{"compound": "LiSrCa3C6N3", "space_group": "R3m", "method": "r2SCAN", "conventional cell volume (hexagonal axes, 42 atoms) [Å³]": 565.7, "volume per atom [Å³]": 13.47}
{"compound": "HfGeO4", "space_group": "I-4m2", "method": "revTPSS", "conventional cell volume (Z = 2) [Å³]": 150.2}
{"compound": "NaMnO2", "space_group": "P21/m", "method": "r2SCAN+U+rVV10", "conventional cell volume (Z = 4) [Å³]": 173.1, "volume per atom [Å³]": 10.82}
{"compound": "Ce2CuGa3", "space_group": "P3m1", "method": "r2SCAN", "conventional cell volume [Å³]": 131.4, "number of formula units Z": 1}
{"compound": "Ni2O3", "space_group": "R-3", "method": "r2SCAN", "conventional cell volume (hexagonal axes) [Å³]": 268.2, "number of atoms in the cell": 30}
{"compound": "Bi5In2O12", "space_group": "C2/m", "method": "r2SCAN", "conventional cell volume [Å³]": 550.2, "number of atoms in the cell": 38}
{"compound": "TiVGaAl", "space_group": "Pmmm", "method": "TPSS", "conventional cell volume (4 atoms) [Å³]": 58.55}
{"compound": "Pb3CdSe2Te2", "space_group": "R-3m", "method": "GFN1-xTB (tight binding)", "conventional cell volume (hexagonal axes) [Å³]": 665.2, "number of atoms in the cell": 24}